Within r2SCAN with HSE06 band edges, a sulfur-on-selenium antisite in monoclinic CdCu2S2Se2Sn (C2, No. 5) (growth conditions giving the lowest defect formation energy) is found to have a defect formation enthalpy with the Fermi energy at midgap of 0.05 eV. Within r2SCAN with HSE06 band edges, a lithium substitutional on silver in monoclinic Ag2O3Se (P21/c, No. 14) (4e site (0.22, 0.75, 0.1), in equilibrium with the decomposition products of the host) is found to have a defect formation enthalpy with the Fermi energy at midgap of 0.23 eV. Within r2SCAN+rVV10 with HSE06 band edges, an indium-on-bismuth antisite in orthorhombic BiInS3 (Pnma, No. 62) (growth conditions giving the lowest defect formation energy) (remark: further charges may be stable) is found to have a defect formation enthalpy with the Fermi energy at midgap of 0.64 eV. Interstitial O in WO2Cl2 (Pmc21) (in equilibrium with the phases into which the crystal would decompose) was studied in r2SCAN+rVV10 with HSE06 band edges (remark: further charges may be stable), where its defect formation enthalpy with the Fermi energy at midgap equals 3.97 eV. Within r2SCAN with HSE06 band edges, a phosphorus substitutional on silicon in monoclinic Ca6K2O15Si4 (P2/c, No. 13) (Wyckoff site 4g, x = 0.27, y = 0.25, z = 0.93, growth conditions minimizing the defect's E_form) is found to have a defect formation enthalpy with the Fermi energy at midgap of 0.00 eV. Within r2SCAN with HSE06 band edges, a lanthanum-on-calcium antisite in rhombohedral Ca2LaNbO6 (R3, No. 146) (Wyckoff position 3a at (0, 0, 0), chemical potentials most favourable to the defect) (remark: further charges may be stable) is found to have a defect formation enthalpy with the Fermi energy at midgap of -0.94 eV. Within r2SCAN+rVV10 with HSE06 band edges, interstitial H in GaGeTe (R-3m) (in the growth that favours it most) is found to have a defect formation enthalpy with the Fermi energy at midgap of 1.61 eV. Within r2SCAN with HSE06 band edges, a fluorine substitutional on oxygen in tetragonal BCuO2 (I-42d, No. 122) (growth conditions giving the lowest defect formation energy) is found to have a defect formation enthalpy with the Fermi energy at midgap of 1.61 eV.